Simulation summary

With r²SCAN, we obtain for InGaS3 (P61) a unit cell volume of 716.6 Å³, a number of atoms in the cell of 30 and a volume per atom of 23.89 Å³.